Computed values

With r²SCAN, we obtain for Ba5Ag3 (I4/mcm) a density of states at the Fermi energy of 0.76 per eV per atom. With r²SCAN+rVV10, we obtain for CrTe5 (P2/m) an exfoliation energy (E<sub>exf</sub>) of 23.4 meV Å⁻², an exfoliation energy per atom of 116 meV/atom, an exfoliation energy E<sub>exf</sub> with the layer frozen at its bulk geometry of 28.9 meV Å⁻², a density of states D(E<sub>F</sub>) of the free-standing layer of 0.38 per eV per atom and a single-layer work function Φ of 5.27 eV. Calculations on tetragonal CaHfV<sub>2</sub>O<sub>8</sub> (I-4m2) with r²SCAN yield a highest thickness-shear piezoelectric coupling K² of 0.1 %, a highest e<sub>31</sub>,f under substrate clamping of 0.22 C m⁻² and a maximum piezoelectric energy-harvesting figure of merit (FOM) of 0.26 GPa. Calculations on CeCo2P2 (I4/mmm) with r²SCAN yield an elastic stiffness C11 of 293 GPa, an elastic stiffness C12 of 63.0 GPa, an elastic stiffness C13 of 83.4 GPa, an elastic stiffness C33 of 205 GPa, an elastic stiffness C44 of 131 GPa and an elastic stiffness C66 of 109 GPa. Calculations on electrons in La3NS3 (Pnma) with r²SCAN with spin–orbit coupling yield a Seebeck coefficient α for a doping density of 1e+18/cm³ at 300 K of -435 μV K⁻¹, a Seebeck coefficient α for a doping density of 1e+19/cm³ at 300 K of -242 μV K⁻¹ and a Seebeck coefficient α for a doping density of 1e+20/cm³ at 300 K of -90 μV K⁻¹. Calculations on rhombohedral Rb<sub>2</sub>Cu<sub>3</sub>AcF<sub>12</sub> (R-3m) with r²SCAN yield a Cu atomic magnetic moment μ(Cu) of 0.95 μ_B. With r²SCAN, we obtain for Ba2YNbO6 (Fm-3m) a ⟨V<sub>Bader</sub>⟩(Ba) of 23.1 Å^3, a ⟨V<sub>Bader</sub>⟩(Y) of 11.8 Å^3, a ⟨V<sub>Bader</sub>⟩(Nb) of 8.7 Å^3 and a ⟨V<sub>Bader</sub>⟩(O) of 14.1 Å^3. With r²SCAN+rVV10, we obtain for triclinic BaAu<sub>2</sub>SiSeS<sub>3</sub> (P1) an electron occupation of the 5p subshell per barium atom of 6.0, an occupied Ba 5p band centre relative to the VBM of -13.48 eV, an electron occupation of the 5d subshell per gold atom of 9.6, an occupied Au 5d band centre relative to the VBM of -3.70 eV, an electron occupation of the 3p subshell per silicon atom of 2.2 and an electron occupation of the 4p subshell per selenium atom of 4.7. With r²SCAN, we obtain for a (112) slab of tetragonal La<sub>2</sub>AuGaAl<sub>6</sub> (P4mm) (terminated by 2 Al, with La<sub>2</sub>Al<sub>4</sub> beneath and, on the other side, AuGa-terminated, with La<sub>2</sub>Al<sub>4</sub> beneath) an average surface formation energy of 1.02 J m⁻² and a directionally averaged mean tensile surface stress f of 1.6 N/m. With r²SCAN, we obtain for orthorhombic WAl<sub>2</sub> (Cmcm) (at a pressure of 6 GPa) (remark: without LO-TO splitting) a highest-frequency Γ mode without LO–TO splitting of 448 cm⁻¹. With GGA-PBEsol, we obtain for tetragonal ordered WGe<sub>0.5</sub>Si<sub>1.5</sub> (P4mm) a lowest Γ-point phonon frequency excluding acoustic modes (imaginary reported as negative) of 132.1 cm⁻¹, a phonon-limited basal-plane resistivity at 300 K of 16.49 μΩ·cm, a c-axis resistivity due to electron-phonon scattering at 300 K of 10.34 μΩ·cm, a λ<sub>ep</sub> of 0.106 and a conduction-electron mean free path at 300 K of 33.69 nm. With r²SCAN, we obtain for orthorhombic Sr<sub>2</sub>Al<sub>2</sub>O<sub>5</sub> (Ima2) a spontaneous polarization of 2.6 μC/cm², an upper bound on the polarization switching barrier of 5.2 meV/atom, a polar well depth ΔE per atom (upper bound) of 5.2 meV/atom, an upper limit of the intrinsic coercive field of 40.7 MV/cm and an energy difference ΔE (non-polar reference minus polar structure) of 5.2 meV/atom. With r²SCAN, we obtain for hexagonal Y<sub>3</sub>Ru<sub>4</sub>Al<sub>12</sub> (P6<sub>3</sub>/mmc) a NN Ru–Al separation of 2.38 angstrom and a NN Y–Al separation of 2.94 angstrom. With r²SCAN, we obtain for a (001) slab of tetragonal Ba<sub>2</sub>ScO<sub>4</sub> (I4/mmm) (19.8 Å slab) a γ<sub>surf</sub> of 0.5 J m⁻². With r²SCAN+rVV10, we obtain for trigonal ordered Mg<sub>0.5</sub>Cd<sub>0.5</sub>Se (P3m1) a NN Cd–Se separation of 2.55 angstrom and a NN Mg–Se separation of 2.59 angstrom. With r²SCAN+U+rVV10, we obtain for monoclinic SrMnInCl<sub>5</sub> (C2/c) a density-of-states mass of conduction electrons of 4.2 m₀, an effective density of states in the conduction band at 300 K of 2.2e+20 per cm³, an energy offset of the next same-spin conduction band of 0.12 eV, a valence-band hole effective mass of 6.0 m₀, a hole density-of-states effective mass of 5.3 m₀ and an effective density of states at the valence band edge at 300 K of 3.1e+20 per cm³. With r²SCAN+U, we obtain for monoclinic ZnFeGe<sub>2</sub>O<sub>6</sub> (C2/c) a computed direct band gap of 0.91 eV. With r²SCAN, we obtain for interstitial fluorine (F<sub>i</sub>) in O-Si glass (33.3 at.% Si, balance O) (mean value for the sites sampled) (remark: the same calculation in HSE06 failed its lab check; a learned potential made the glass) a (-/0) level relative to the valence band maximum of 1.77 eV. Calculations on rhombohedral TlYTe<sub>2</sub> (R-3m) with r²SCAN and r²SCAN+rVV10 yield a highest polar longitudinal optical phonon frequency of 195 cm⁻¹. Calculations on Rb3As (P63/mmc) with r²SCAN+rVV10 yield a conduction-band effective mass of 0.15 m₀. Calculations on trigonal ScPd<sub>2</sub>In<sub>2</sub> (P-3m1) with r²SCAN yield a bulk modulus of 107 GPa. Calculations on p-type transport in tetragonal ordered Sn<sub>0.5</sub>Si<sub>0.5</sub>Se<sub>2</sub> (P-42c) with HSE06 with spin–orbit coupling yield a Seebeck coefficient α for a doping density of 1e+18/cm³ at 300 K of 663 μV K⁻¹, a Seebeck coefficient α for a doping density of 1e+19/cm³ at 300 K of 465 μV K⁻¹, a Seebeck coefficient α for a doping density of 1e+20/cm³ at 300 K of 274 μV K⁻¹ and a Seebeck coefficient α for a doping density of 1e+21/cm³ at 300 K of 112 μV K⁻¹. With r²SCAN, we obtain for orthorhombic AgZnIn<sub>2</sub> (Amm2) an electron occupation of the 5p subshell per indium atom of 2.2 and a band center ε_5p − E<sub>F</sub> of occupied In states of -3.40 eV. Calculations on Si<sub>0.88</sub>Y<sub>0.12</sub>O<sub>1.94</sub> glass with r²SCAN+rVV10 (remark: a learned potential made the glass) yield a dens. of 2.535 g cm⁻³, a Young modulus of 58.364 GPa, an average number of nearest neighbors per cation of 4.176, an average bond distance of 1.720 angstrom and a ΔE<sub>f</sub> of -3.038 eV/atom.